Within DFT (r2SCAN), a neutral vacant carbon site in La₆Cu₂C [P2₁/c] (C-rich growth conditions) is found to have a defect formation energy without geometry optimisation of 0.80 eV.